Computed values

| formula | symmetry | method | result |
|---|---|---|---|
| Ir | P4₂/mnm, No. 136 | r²SCAN | states at the Fermi level per eV per atom of its element (Ir 5d) 1.16 |
| Pd₇Zn | I4/mmm, No. 139 | r²SCAN | states at the Fermi level per eV per atom of its element (Pd 4d) 1.32; states at the Fermi level per eV per atom of its element (Zn 3d) 0.010 |
| SrPd₂Cu₃ | P6/mmm, No. 191 | r²SCAN | states at the Fermi level per eV per atom of its element (Sr 4d) 0.25; states at the Fermi level per eV per atom of its element (Pd 4d) 0.16; states at the Fermi level per eV per atom of its element (Cu 3d) 0.088 |
| MnRhPd₁₄ | Amm2, No. 38 | r²SCAN | states at the Fermi level per eV per atom of its element (Mn 3d) 0.14; states at the Fermi level per eV per atom of its element (Rh 4d) 1.13; states at the Fermi level per eV per atom of its element (Pd 4d) 1.02 |
| LaCoRu | Imma | r²SCAN | states at the Fermi level per eV per atom of its element (La 5d) 0.32; states at the Fermi level per eV per atom of its element (La 4f) 0.060; states at the Fermi level per eV per atom of its element (Co 3d) 0.76; states at the Fermi level per eV per atom of its element (Ru 4d) 0.50 |
| SrLa3Au2 | Pmc21 | r²SCAN | states at the Fermi level per eV per atom of its element (Sr 4d) 0.86; states at the Fermi level per eV per atom of its element (La 5d) 1.27; states at the Fermi level per eV per atom of its element (La 4f) 0.15; states at the Fermi level per eV per atom of its element (Au 5d) 0.079 |
| Mg2PdGa3 | Pmm2 | r²SCAN | states at the Fermi level per eV per atom of its element (Pd 4d) 0.19; states at the Fermi level per eV per atom of its element (Ga 4s) 0.060; states at the Fermi level per eV per atom of its element (Ga 4p) 0.37 |
| Ti₅Zn₂C₃ | R-3m, No. 166 | r²SCAN | states at the Fermi level per eV per atom of its element (Ti 3d) 0.61; states at the Fermi level per eV per atom of its element (Zn 3d) 0.014; states at the Fermi level per eV per atom of its element (C 2p) 0.062 |
| BaTl₂Sb | P4mm, No. 99 | r2SCAN+rVV10 | states at the Fermi level per eV per atom of its element (Ba 5d) 0.31; states at the Fermi level per eV per atom of its element (Tl 6s) 0.026; states at the Fermi level per eV per atom of its element (Tl 6p) 0.25; states at the Fermi level per eV per atom of its element (Sb 5s) 0.005; states at the Fermi level per eV per atom of its element (Sb 5p) 0.12 |
| Ca₂YPt₄Ga₃ | P-4m2, No. 115 | r²SCAN | states at the Fermi level per eV per atom of its element (Ca 3d) 0.35; states at the Fermi level per eV per atom of its element (Y 4d) 0.70; states at the Fermi level per eV per atom of its element (Pt 5d) 0.25; states at the Fermi level per eV per atom of its element (Ga 4s) 0.047; states at the Fermi level per eV per atom of its element (Ga 4p) 0.48 |
| La₃AgGa₃ | C2/m, No. 12 | r²SCAN | states at the Fermi level per eV per atom of its element (La 5d) 0.60; states at the Fermi level per eV per atom of its element (La 4f) 0.071; states at the Fermi level per eV per atom of its element (Ag 4d) 0.052; states at the Fermi level per eV per atom of its element (Ga 4s) 0.013; states at the Fermi level per eV per atom of its element (Ga 4p) 0.44 |
| Ta₄CoAl | P4/mcc, No. 124 | r²SCAN | states at the Fermi level per eV per atom of its element (Ta 5d) 0.90; states at the Fermi level per eV per atom of its element (Co 3d) 0.90; states at the Fermi level per eV per atom of its element (Al 3p) 0.20 |
| Y₂ScPd | P4/mmm, No. 123 | r²SCAN | states at the Fermi level per eV per atom of its element (Y 4d) 0.78; states at the Fermi level per eV per atom of its element (Sc 3d) 0.81; states at the Fermi level per eV per atom of its element (Pd 4d) 0.17 |
| La6As2P3Te | C2/m | r2SCAN+rVV10 | states at the Fermi level per eV per atom of its element (La 5d) 0.32; states at the Fermi level per eV per atom of its element (La 4f) 0.036; states at the Fermi level per eV per atom of its element (As 4s) 0.001; states at the Fermi level per eV per atom of its element (As 4p) 0.059; states at the Fermi level per eV per atom of its element (P 3p) 0.048; states at the Fermi level per eV per atom of its element (Te 5s) 0.001 |
| LiRh2Si2 | P4/mbm | r²SCAN | states at the Fermi level per eV per atom of its element (Rh 4d) 0.25; states at the Fermi level per eV per atom of its element (Si 3p) 0.18 |
| Ba₂Au₂Al | C2/m, No. 12 | r²SCAN | states at the Fermi level per eV per atom of its element (Ba 5d) 0.79; states at the Fermi level per eV per atom of its element (Au 5d) 0.060; states at the Fermi level per eV per atom of its element (Al 3p) 0.61 |